First-principles data

* MgCdSeTe (R3m): r2SCAN cell volume V (hexagonal axes) 369.6 Å³, number of atoms in the cell 12
* NbNi2Te2 (Pnma): r2SCAN+rVV10 cell volume V 397.4 Å³, number of atoms in the cell 20, volume per atom 19.87 Å³
* Nb4VC5 (R-3m): PET-OMAD-S (machine-learned potential) unit cell volume (hexagonal axes, Z = 3) 317.0 Å³, volume per atom 10.57 Å³
* Co2B3 (P6_3/mmc): MACE-MPA-0 (machine-learned potential) (remark: doubtful: it relaxed to a cell whose proportions differ from the given one's by over 8%) cell volume V 79.07 Å³, number of atoms in the cell 10, volume per atom 7.907 Å³
* In3AlAs4 (I-42m): LDA unit-cell volume 414.2 Å³, number of atoms in the cell 16
* HfRuIn (I4mm): r2SCAN unit-cell volume 354.1 Å³, number of formula units Z 6
* chalcopyrite CdGeAs2: LDA volume of the conventional unit cell (Z = 4) 389.1 Å³
* malayaite (CaSnSiO5): vdW-DF3-opt2 cell volume V 393.9 Å³, number of formula units Z 4, volume per atom 12.31 Å³
* Nb4VGe (Amm2): HSE06 conventional cell volume (Z = 2) 198.3 Å³, volume per atom 16.53 Å³
* MnNi2 (Pnma): r2SCAN unit cell volume 139.0 Å³, number of formula units Z 4
* Tb5O4F7 (Aem2): r2SCAN unit-cell volume (Z = 4) 846.1 Å³
* MgCd3B8 (P6/mmm): r2SCAN unit cell volume 128.2 Å³, number of formula units Z 1, volume per atom 10.68 Å³
* KTiF2BrCl (I4/mmm): SevenNet-0 (machine-learned potential) unit cell volume 543.9 Å³, number of formula units Z 4
* Dy4Ir7Ge6 (Im-3m): r2SCAN unit cell volume 581.4 Å³, number of formula units Z 2, volume per atom 17.10 Å³
* Pd14AuSb (Amm2): r2SCAN unit cell volume (32 atoms) 493.8 Å³, volume per atom 15.43 Å³
* SrBe2PAs (I4mm): TM unit cell volume (Z = 2) 172.2 Å³
* Zn(IO3)2 (P2_1): r2SCAN volume of the unit cell (Z = 2) 267.8 Å³
* KCuThSe3 (Cmcm): r2SCAN volume of the unit cell 670.3 Å³, number of formula units Z 4
* ZrAl2 (Cmmm): r2SCAN cell volume V 215.5 Å³, number of atoms in the cell 12
* BeTlBr3 (C2/m): r2SCAN+rVV10 volume of the conventional unit cell 561.1 Å³, number of atoms in the cell 20
* GdSiO (C2/m): SevenNet-l3i5 (machine-learned potential) unit cell volume (Z = 4) 209.0 Å³, volume per atom 17.42 Å³
* MnGe (P6/mmm): PBEsol cell volume (6 atoms) 86.86 Å³
* Li2NiO3 (C2/m): r2SCAN+U unit-cell volume 188.9 Å³, number of atoms in the cell 24, volume per atom 7.870 Å³
* CsTa3SnSb4 (P6/mmm): r2SCAN+rVV10 unit cell volume (Z = 1) 264.2 Å³
* Cd3Se2Te (C222): PBEsol volume of the unit cell 721.1 Å³, number of formula units Z 4
* CTeO5 (P-1): r2SCAN+rVV10 unit-cell volume 884.8 Å³, number of atoms in the cell 70
* Pb2GeO4 (I4/mmm): MACE-MPA-0 (machine-learned potential) unit-cell volume (14 atoms) 199.9 Å³, volume per atom 14.28 Å³
* NbB3 (R-3m): PBEsol cell volume V (hexagonal axes) 234.4 Å³, number of formula units Z 6, volume per atom 9.769 Å³
* MoCo2 (Cmcm): HSE06 conventional cell volume 138.7 Å³, number of atoms in the cell 12, volume per atom 11.55 Å³
* Ca2GeTe3 (Immm): r2SCAN conventional cell volume (12 atoms) 369.9 Å³
* Ta4RhSn (I422): HSE12s unit cell volume 216.6 Å³, number of formula units Z 2, volume per atom 18.05 Å³
* BeCdSn2As4 (I-4): PBEsol unit-cell volume 397.2 Å³, number of atoms in the cell 16